Computed values

SnCaK2O4 in No. 12 | DFT-HSE06 | magnetic moment per formula unit: 0.00 μB